Compound & Symmetry & Method & States at the Fermi level [per eV per atom] \\
\hline
In2Ga2Sn & C2/m, #12 & DFT-r2SCAN & 0.39 \\
Ba5Zn5Ga2 & C2/m & DFT-r2SCAN & 0.66 \\
LiRh4In3 & I4/mmm, #139 & DFT-r2SCAN & 0.33 \\
CaYAl & P6_3/mmc, #194 & DFT-r2SCAN & 0.21 \\
Ba4Ag2Zn & I4/mmm, #139 & DFT-r2SCAN & 1.05 \\
CoNi5Zn4 & P4/mmm, #123 & DFT-r2SCAN & 0.43 \\
Zr3AlGe5 & Amm2 & DFT-r2SCAN & 0.24 \\
Ru2Ga13 & P-1, #2 & DFT-r2SCAN & 0.25 \\
La3Ni7B2 & R-3m, #166 & DFT-r2SCAN & 0.69 \\
Ba2Pd6CuP & R-3m, #166 & DFT-r2SCAN & 0.16 \\
Lu2Co12P7 & P-6, #174 & DFT-r2SCAN & 0.37 \\
Sc2MnFeGe2 & Ibam & DFT-r2SCAN & 0.34 \\
CaLaPd2Pt6B2 & P6/mmm, #191 & DFT-r2SCAN & 0.32 \\
Au4InAl & C2/m, #12 & DFT-r2SCAN & 0.27 \\
WMo2 & P-1, #2 & DFT-r2SCAN & 0.48 \\
Nb3NiC & Cmcm, #63 & DFT-r2SCAN & 0.71 \\
Mg3Ni6Ga2 & Im-3m, #229 & DFT-r2SCAN & 0.47 \\
Ca2RhZn3 & R-3m, #166 & DFT-r2SCAN & 0.56 \\
BaRhIn & Pnma & DFT-r2SCAN & 0.51 \\
LaPtAuCd2 & I4mm & DFT-r2SCAN & 0.52 \\
Pu2Pt2In & P4/mbm & DFT-r2SCAN & 1.02 \\
Ba3La2YTe6 & C2/m, #12 & r2SCAN+rVV10 & 0.50 \\
Ca2AgAu4Sn3 & P-4m2, #115 & DFT-r2SCAN & 0.37 \\
Ti2Ni3Si & P63/mmc & DFT-r2SCAN & 0.86 \\
HfZrV4 & F222, #22 & DFT-r2SCAN & 1.10 \\
Cu2NiSbS4 & I-42m & DFT-r2SCAN & 0.30 \\
Sr2PtAl & Amm2 & DFT-r2SCAN & 0.61 \\
Hf3Zr2In2 & C2/m, #12 & DFT-r2SCAN & 0.75 \\
La2NiCu3Ge4 & P-4m2, #115 & DFT-r2SCAN & 0.45 \\
Mg2HfTaN4 & P2/m, #10 & DFT-r2SCAN & 0.20 \\
La3IrGa & P-1, #2 & DFT-r2SCAN & 0.74 \\
Ba3Sr8Ca3 & C2/m, #12 & DFT-r2SCAN & 0.87 \\